{"compound": "O₆Ra₂SnTi", "space_group": "Fm3̄m", "method": "r2SCAN", "conventional cell volume [Å³]": 557.2, "number of atoms in the cell": 40, "volume per atom [Å³]": 13.93}
{"compound": "Ge₃O₈Sn", "space_group": "Cmmm", "method": "r2SCAN", "conventional cell volume [Å³]": 240.5, "number of atoms in the cell": 24, "volume per atom [Å³]": 10.02}